Computed values

| crystal | space group | theory | result |
|---|---|---|---|
| SrNiGe | C2/m | r2SCAN | volume of the unit cell 271.2 Å³; number of formula units Z 4 |
| rhombohedral NaLiClI | R3m, no. 160 | CHGNet 0.3.0 (machine-learned potential) | volume of the unit cell (hexagonal axes, 12 atoms) 302.7 Å³ |
| triclinic K₃ScO₂I₂ | P1̄, no. 2 | r2SCAN | volume of the unit cell 745.2 Å³; number of formula units Z 3 |
| hexagonal Sc₂CSb | P6₃/mmc, no. 194 | r2SCAN | volume of the unit cell 144.0 Å³; number of formula units Z 2 |
| cubic MnCuZn₂ | Fm3̄m, no. 225 | r2SCAN | volume of the unit cell 211.8 Å³; number of atoms in the cell 16 |
| tetragonal FeCrTeO₆ | P4₂nm, no. 102 | r2SCAN | volume of the unit cell 190.4 Å³; number of formula units Z 2; volume per atom 10.58 Å³ |
| rhombohedral NaFe(CN)₃ | R3̄m, no. 166 | PBE | volume of the unit cell (hexagonal axes) 740.2 Å³; number of formula units Z 6 |
| monoclinic GaAl₂Se₃ | C2/m, no. 12 | r²SCAN+D4 | volume of the unit cell (24 atoms) 606.5 Å³ |
| tetragonal CdHg₂ZnTe₄ | I4̄, no. 82 | Stillinger-Weber (force field) | volume of the unit cell (16 atoms) 517.9 Å³ |
| triclinic Ag₈Hf₄TaO₄(PO₄)₇ | P1, no. 1 | r²SCANh | volume of the unit cell 758.2 Å³; number of atoms in the cell 52 |
| rhombohedral SnGeSi₄N₈ | R3m, no. 160 | PBE | volume of the unit cell (hexagonal axes) 401.8 Å³; number of formula units Z 3; volume per atom 9.567 Å³ |
| beta-gallia | - | PBEsol | volume of the unit cell (Z = 4) 211.2 Å³; volume per atom 10.56 Å³ |
| Pb3Sn2CdTe6 | C2/m | PBEsol | volume of the unit cell 756.4 Å³; number of formula units Z 2 |
| orthorhombic BWO | Aea2, no. 41 | r²SCAN+rVV10 | volume of the unit cell 490.3 Å³; number of formula units Z 4 |
| rhombohedral Ga₅AlP₂As₄ | R3, no. 146 | LDA | volume of the unit cell (hexagonal axes, 36 atoms) 768.8 Å³ |
| monoclinic CHN₅Te₃ | Cc, no. 9 | rVV10 | volume of the unit cell (Z = 4) 705.0 Å³ |
| tetragonal Cs₂MgF₄ | I4/mmm, no. 139 | r2SCAN | volume of the unit cell (14 atoms) 257.5 Å³; volume per atom 18.39 Å³ |
| BiTeBr | P21/m | LDA | volume of the unit cell 204.3 Å³; number of atoms in the cell 6; volume per atom 34.05 Å³ |
| cubic Co₇Si | Fm3̄m, no. 225 | PBEsol | volume of the unit cell (Z = 4) 333.8 Å³ |
| trigonal Sr₅Bi₂Te₂S₆ | P3̄m1, no. 164 | r²SCAN+rVV10 | volume of the unit cell 433.2 Å³; number of formula units Z 1 |
| CuTaO3 | R-3c | MACE-MPA-0 (machine-learned potential) | volume of the unit cell (hexagonal axes) 341.4 Å³; number of formula units Z 6 |
| orthorhombic ordered Sn₀.₅Ge₀.₅O₂ | Cmmm, no. 65 | MACE-MPA-0 (machine-learned potential) | volume of the unit cell 133.5 Å³; number of atoms in the cell 12 |
| rhombohedral LuSmTe₂ | R3̄m, no. 166 | PBEsol | volume of the unit cell (hexagonal axes) 345.7 Å³; number of formula units Z 3 |
| triclinic CuAgAl₂Se₂Te₂ | P1, no. 1 | LDA | volume of the unit cell (8 atoms) 196.6 Å³ |
| tetragonal AgIn₅Se₈ | P4̄2m, no. 111 | PET-OMAD-S+D3(BJ) (machine-learned potential) | volume of the unit cell (Z = 1) 368.4 Å³ |
| trigonal Au₂In₂Bi | P3m1, no. 156 | PBEsol | volume of the unit cell 243.2 Å³; number of atoms in the cell 10 |
| cubic Cs₂TlBiCl₆ | Fm3̄m, no. 225 | PBE | volume of the unit cell 1552 Å³; number of atoms in the cell 40 |
| monoclinic Ac₂CrO₆ | C2/c, no. 15 | r2SCAN | volume of the unit cell (36 atoms) 558.7 Å³ |
| Ga4ScAl3P8 | Fmm2 | PET-MAD-S 1.6 (machine-learned potential) | volume of the unit cell (64 atoms) 1352 Å³ |
| Hf2TiTe6 | C2/m | rev-vdW-DF2 | volume of the unit cell (Z = 2) 537.6 Å³; volume per atom 29.86 Å³ |
| sigma-W₂Ir | - | r2SCAN | volume of the unit cell 461.7 Å³; number of atoms in the cell 30; volume per atom 15.39 Å³ |
| rhombohedral InGaF₆ | R3̄, no. 148 | HSE06 | volume of the unit cell (hexagonal axes) 336.0 Å³; number of formula units Z 3; volume per atom 14.00 Å³ |